Calculated properties

1. K4PaNp3O12 (R-3): r2SCAN+U magnitude of m_s(Np) with SOC 1.63 μ_B, total spin mag. moment incl. SO coupling 5.63 μB per formula unit
2. HfTiNi₂Cu₂Ga₂ (P4̄m2): r2SCAN zz component of the Hf electric-field-gradient tensor in its principal axis system -2.46 ×10²¹ V/m², EFG asymmetry (Hf) 0.00, Hf quadrupolar coupling constant C_Q (absolute value) 201 MHz, highest NQR transition frequency for Hf 43.0 MHz, zz component of the Ti electric-field-gradient tensor in its principal axis system 0.92 ×10²¹ V/m², EFG asymmetry (Ti) 0.00